{"formula": "Y6Mg5Sn", "sg": "Cmmm", "xc": "r²SCAN", "conventional cell volume (24 atoms) [Å³]": 652.8}
{"formula": "Cd2HgZnSe4", "sg": "Cm", "xc": "PET-OMat-S (machine-learned potential)", "conventional cell volume [Å³]": 455.0, "number of formula units Z": 2}
{"formula": "TiCdMg2", "sg": "P4/mmm", "xc": "DFT-LDA", "volume of the unit cell [Å³]": 73.44, "number of formula units Z": 1}
{"formula": "LiSr3NbO6", "sg": "R-3c", "xc": "GGA-PBEsol", "unit-cell volume (hexagonal axes, Z = 6) [Å³]": 912.1, "volume per atom [Å³]": 13.82}
{"formula": "Na2SrGeS4", "sg": "R3c", "xc": "AM05", "unit-cell volume (hexagonal axes) [Å³]": 3383, "number of atoms in the cell": 144, "volume per atom [Å³]": 23.49}
{"formula": "W2B3", "sg": "Cmcm", "xc": "r²SCAN", "unit cell volume (Z = 4) [Å³]": 187.6}
{"formula": "TiCo3Ni5", "sg": "Imm2", "xc": "SevenNet-l3i5 (machine-learned potential)", "unit cell volume (Z = 2) [Å³]": 201.9, "volume per atom [Å³]": 11.22}
{"formula": "Cd2BiCl", "sg": "R-3m", "xc": "r²SCAN", "unit cell volume (hexagonal axes, 12 atoms) [Å³]": 337.3, "volume per atom [Å³]": 28.11}
{"formula": "stannite Cu2ZnGeSe4", "sg": "I-42m", "xc": "PET-OMat-S (machine-learned potential)", "volume of the unit cell [Å³]": 360.7, "number of atoms in the cell": 16, "volume per atom [Å³]": 22.54}
{"formula": "InGa2Al3As5P", "sg": "Cm", "xc": "GGA-PBEsol", "unit cell volume [Å³]": 555.6, "number of formula units Z": 2}
{"formula": "ZrGeO4", "sg": "I41/amd", "xc": "rigid-ion Morse (force field)", "unit-cell volume (Z = 4) [Å³]": 283.5, "volume per atom [Å³]": 11.81}
{"formula": "W3RuN4", "sg": "P-3m1", "xc": "PET-MAD-S 1.6 (machine-learned potential)", "cell volume [Å³]": 80.65, "number of atoms in the cell": 8}
{"formula": "tI16-B2CO", "xc": "SevenNet-l3i5 (machine-learned potential)", "unit cell volume [Å³]": 99.41, "number of formula units Z": 4}
{"formula": "cubic CdF2", "xc": "PET-MAD-S 1.6+D3(BJ) (machine-learned potential)", "volume of the conventional unit cell [Å³]": 154.6, "number of formula units Z": 4}
{"formula": "Mg2ZnO3", "sg": "P4/mmm", "xc": "r²SCAN", "unit cell volume [Å³]": 226.8, "number of atoms in the cell": 24}
{"formula": "LiCaInF6", "sg": "P-31c", "xc": "GGA-PBE", "conventional cell volume [Å³]": 249.2, "number of atoms in the cell": 18}
{"formula": "TlInBr2Cl", "sg": "P1", "xc": "PET-OMAD-S (machine-learned potential)", "conventional cell volume [Å³]": 337.3, "number of atoms in the cell": 10}
{"formula": "Mn3Ni20P6", "sg": "Fm-3m", "xc": "GGA-PBE", "unit cell volume (116 atoms) [Å³]": 1342, "volume per atom [Å³]": 11.57}
{"formula": "Cr2Te3Se", "sg": "P21", "xc": "r²SCAN", "volume of the conventional unit cell [Å³]": 289.9, "number of formula units Z": 2}
{"formula": "Ir2Ni4In2BC", "sg": "I4/mmm", "xc": "HSE", "conventional cell volume [Å³]": 248.4, "number of atoms in the cell": 20}
{"formula": "Li2AgAs", "sg": "P63/mmc", "xc": "GGA-PBEsol", "conventional cell volume [Å³]": 132.8, "number of atoms in the cell": 8}
{"formula": "Sm2ReO5", "sg": "P4/n", "xc": "r²SCAN", "cell volume (Z = 4) [Å³]": 429.1}
{"formula": "CsRbTe", "sg": "P-62m", "xc": "r2SCAN+rVV10", "cell volume (9 atoms) [Å³]": 429.9, "volume per atom [Å³]": 47.77}
{"formula": "TiMo2Sn", "sg": "Ama2", "xc": "r²SCAN", "unit cell volume [Å³]": 267.0, "number of atoms in the cell": 16}
{"formula": "Ni6GaAl2", "sg": "P-3m1", "xc": "r²SCAN", "unit-cell volume [Å³]": 101.6, "number of atoms in the cell": 9}
{"formula": "KAgCoBr4", "sg": "I-4", "xc": "r2SCAN+U+rVV10", "unit cell volume [Å³]": 442.0, "number of atoms in the cell": 14}
{"formula": "Rb3YI6", "sg": "R-3", "xc": "PET-OMat-S (machine-learned potential)", "volume of the unit cell (hexagonal axes, Z = 3) [Å³]": 1602, "volume per atom [Å³]": 53.38}
{"formula": "stannite-type Cu2CdSnS4", "xc": "DFT-LDA", "cell volume [Å³]": 323.5, "number of atoms in the cell": 16}
{"formula": "In2TeS4", "sg": "I4/m", "xc": "r2SCAN+rVV10", "unit cell volume [Å³]": 357.7, "number of formula units Z": 2, "volume per atom [Å³]": 25.55}
{"formula": "Ce2Au2ZnGe", "sg": "Pmc21", "xc": "r²SCAN", "unit cell volume [Å³]": 269.9, "number of formula units Z": 2, "volume per atom [Å³]": 22.49}
{"formula": "high-temperature Ru2Ge3", "xc": "r2SCAN+rVV10", "conventional cell volume [Å³]": 302.6, "number of atoms in the cell": 20, "volume per atom [Å³]": 15.13}
{"formula": "InAl3Sb4", "sg": "P-43m", "xc": "GGA-PBEsol", "unit-cell volume [Å³]": 244.4, "number of formula units Z": 1}